- Sr3C (Cmme): HISS calculated band gap E<sub>g</sub> 0.00 eV
- hexagonal CuGeSc (P-62m): r2SCAN relative increase in electrical resistivity with temperature at room temperature 0.38 % per K, volume resistivity at 77 K 5.2 μΩ·cm, ρ<sub>wire</sub> (8 nm, 300 K, best of three axes) 44 μΩ·cm, current-weighted electron mean free path at room temperature 15 nm, Drude scattering time τ at room temperature 37 fs, κ<sub>e</sub> (Wiedemann–Franz, 300 K) 19 W/(m·K)